Calculated properties

crystal & symmetry & theory & result \\
\hline
monoclinic HfNbSe$_3$Te & #6 & r2SCAN+rVV10 & conventional cell volume 296.5 Å³; number of atoms in the cell 12 \\
cubic InYScAl & #216 & SevenNet-0 (machine-learned potential) & conventional cell volume 370.2 Å³; number of atoms in the cell 16 \\
cubic MgScGa & #216 & PBEsol & conventional cell volume 263.3 Å³; number of formula units Z 4 \\
hexagonal Mg$_2$TaAlB$_8$ & #191 & r²SCAN & conventional cell volume (12 atoms) 109.3 Å³ \\
B11 TiAg & #129 & PBEsol & conventional cell volume 66.37 Å³; number of formula units Z 2 \\
tetragonal Ba$_2$Ag$_4$Ga$_3$Ge & #115 & r²SCAN & conventional cell volume (10 atoms) 234.8 Å³ \\
rhombohedral YHf$_3$N$_4$ & #166 & r²SCAN & conventional cell volume (hexagonal axes, Z = 3) 293.0 Å³ \\
Ba2N & R-3m & MACE-MPA-0 (machine-learned potential) & conventional cell volume (hexagonal axes, 9 atoms) 322.9 Å³ \\
cubic AgSrLaTeO$_6$ & #216 & PBE & conventional cell volume 586.1 Å³; number of formula units Z 4; volume per atom 14.65 Å³ \\
CsRbO & Pnma & r²SCAN & conventional cell volume (12 atoms) 346.2 Å³ \\
MgAg2SnS4 & I222 & PBEsol & conventional cell volume (Z = 2) 353.8 Å³ \\
tetragonal Ta$_2$NbAu$_2$ & #139 & r²SCAN & conventional cell volume (Z = 2) 175.9 Å³ \\
hexagonal ordered Ba$_{0.75}$Ca$_{0.25}$ & #187 & r²SCAN & conventional cell volume (4 atoms) 236.8 Å³ \\
orthorhombic LaRh$_3$GaB & #63 & r²SCAN & conventional cell volume (24 atoms) 409.4 Å³ \\
NiAs-type titanium monoselenide & - & LDA & conventional cell volume 64.65 Å³; number of formula units Z 2 \\
trigonal Sr$_3$Sc$_2$TiO$_9$ & #164 & MACE-MPA-0 (machine-learned potential) & conventional cell volume 201.0 Å³; number of atoms in the cell 15 \\